Simulation summary

cesium neptunium oxide (Cs2NpO4) [I4/mmm, #139] / r²SCAN+U / ΔE_hull: 0.0 meV per atom / D_calc: 6.57 g/cm³
C14H16CdN2O6 [P21/c, #14] / r²SCAN+rVV10 / ΔE_hull: 144 meV per atom / cohesion energy: 4.86 eV per atom / D_calc: 1.92 g/cm³
potassium strontium gallium antimonide (K3Sr3GaSb4) [P63mc, #186] / r²SCAN+rVV10 / ΔE_hull: 3 meV per atom / cohesion energy: 2.97 eV per atom / D_calc: 3.92 g/cm³ / heat of formation with spin-orbit effects included: -0.895 eV per atom
rubidium platinum iodide (Rb2PtI4) [I4/mmm, #139] / r²SCAN+rVV10 / ΔE_hull: 46 meV per atom / cohesion energy: 2.97 eV per atom / D_calc: 4.72 g/cm³ / heat of formation with spin-orbit effects included: -0.997 eV per atom
CoP2O7 [P21, #4] / r²SCAN+U / ΔE_hull: 130 meV per atom
sodium lithium cerium bromide (Na2LiCeBr6) [P21/c, #14] / r²SCAN+U / ΔE_hull: 34 meV per atom / D_calc: 3.82 g/cm³
Sr-Mg compound Sr5Mg4 [C2/m, #12] / r²SCAN / ΔE_hull: 89 meV per atom / cohesion energy: 1.74 eV per atom / D_calc: 2.36 g/cm³
C14H8AuFeN7 [C2/m, #12] / r²SCAN+rVV10 / ΔE_hull: 211 meV per atom / cohesion energy: 5.39 eV per atom / D_calc: 2.51 g/cm³ / heat of formation with spin-orbit effects included: 0.060 eV per atom